DFT results

Within r²SCAN, AgGaSiSe4 (space group I-4) is found to have an e33,max of 0.18 C/m2, a largest d33 over all crystal orientations of 3.8 pC/N, a maximum longitudinal piezoelectric voltage coefficient of 46.1 mV m/N, a maximum shear piezoelectric coefficient of 7.7 pC/N, a hydrostatic piezoelectric strain constant of 0.0 pC/N and a max. k_t² of 0.6 %.
Within GGA-PBEsol, In(SH)S (space group Pmn21) is found to have an e33,max of 1.30 C/m2, a largest d33 over all crystal orientations of 50.1 pC/N, a maximum longitudinal piezoelectric voltage coefficient of 204.4 mV m/N, a maximum shear piezoelectric coefficient of 123.1 pC/N, a max. k_t² of 16.8 % and a minimum principal converse piezoelectric coefficient d with the field along the polar axis of -48.4 pC/N.